DFT results

- LiMgN₄WY (space group Pna2₁): r2SCAN static relative permittivity 10.9